Simulation summary

* LaZnGa₃ (P2₁/m): DFT-r2SCAN unit-cell volume (10 atoms) 198.4 Å³
* kesterite Cu₂ZnGeS₄ (I-4): HSE06+D3 unit-cell volume (Z = 2) 290.2 Å³
* CaCuSn (P4/nmm): DFT-r2SCAN unit-cell volume (Z = 2) 139.3 Å³
* WPd₂ (Immm): PET-OMAD-S (machine-learned potential) unit-cell volume 87.65 Å³, number of formula units Z 2
* NbSiAs (P4/nmm): DFT-PBE unit-cell volume (Z = 2) 98.06 Å³
* Cd₃STe₂ (Cm): DFT (LDA) unit-cell volume (24 atoms) 723.3 Å³
* Y4HfTi3O14 (R-3m): DFT-PBEsol unit-cell volume (hexagonal axes) 782.1 Å³, number of atoms in the cell 66, volume per atom 11.85 Å³
* KNbB₂O₆ (Cc): DFT-r2SCAN unit-cell volume (Z = 4) 531.2 Å³
* Be2PN3 (Cmc21): DFT-HSE06 unit-cell volume 185.3 Å³, number of formula units Z 4
* BaMg2IrH8 (P-3m1): r2SCAN+rVV10 unit-cell volume 132.7 Å³, number of formula units Z 1
* MnAsO4·H2O (C2/c): r2SCAN+U unit-cell volume (Z = 4) 384.5 Å³
* TaSi2 (Cmcm): SG4 unit-cell volume 176.4 Å³, number of formula units Z 4
* Ga₇P₄Sb₃ (R3m): DFT-r2SCAN unit-cell volume (hexagonal axes, 42 atoms) 999.1 Å³, volume per atom 23.79 Å³
* TaMoIn₆ (P4/mmm): SevenNet-l3i5 (machine-learned potential) unit-cell volume (8 atoms) 165.3 Å³
* Fe₂RuMn₃Ni₂ (R3m): DFT-r2SCAN (remark: doubtful) unit-cell volume (hexagonal axes) 309.1 Å³, number of atoms in the cell 24
* CdZn2HgSTe3 (Amm2): DFT-HSE06 unit-cell volume 472.3 Å³, number of formula units Z 2, volume per atom 29.52 Å³
* TaWS₂Se₂ (P3m1): DFT (LDA) unit-cell volume 112.2 Å³, number of formula units Z 1, volume per atom 18.70 Å³
* Al₂InSi₃C₃N₃ (P31m): PBE0 unit-cell volume (12 atoms) 131.8 Å³, volume per atom 10.98 Å³
* Tl3CeF7 (Cm): DFT-r2SCAN unit-cell volume 441.8 Å³, number of formula units Z 2
* Ni6MnO7 (C2/m): r2SCAN+U unit-cell volume (28 atoms) 262.6 Å³, volume per atom 9.380 Å³
* SiBCP (P3m1): DFT-r2SCAN unit-cell volume (Z = 1) 44.96 Å³, volume per atom 11.24 Å³
* Mg₃BePo₄ (P-43m): DFT-r2SCAN unit-cell volume 269.9 Å³, number of atoms in the cell 8, volume per atom 33.74 Å³
* Mg2Cd2Zn2Se3S3 (P1): DFT-HSE06 unit-cell volume (Z = 1) 291.6 Å³
* Na₂TiN₂ (P-3m1): DFT-r2SCAN unit-cell volume (Z = 1) 74.88 Å³
* Zr₂AgGa (Fm-3m): DFT-r2SCAN unit-cell volume 311.2 Å³, number of formula units Z 4, volume per atom 19.45 Å³
* Zr2O (Pnnm): DFT-r2SCAN unit-cell volume (6 atoms) 95.30 Å³, volume per atom 15.88 Å³
* Sr3Pd7Zn2 (R-3m): DFT-r2SCAN unit-cell volume (hexagonal axes) 694.1 Å³, number of atoms in the cell 36
* AlGa₄NAs₄ (R3m): PET-MAD-S 1.6 (machine-learned potential) unit-cell volume (hexagonal axes, 30 atoms) 604.7 Å³
* 1T-LiTiS₂: PET-OMat-S (machine-learned potential) unit-cell volume (Z = 1) 63.79 Å³
* WMo3N4 (P63mc): PET-MAD-S 1.6 (machine-learned potential) unit-cell volume (16 atoms) 160.9 Å³
* PtCoNi₂B₄ (Pm): DFT-r2SCAN unit-cell volume (Z = 1) 68.88 Å³
* As4S4 (I-42m): r2SCAN+rVV10 unit-cell volume 418.9 Å³, number of formula units Z 2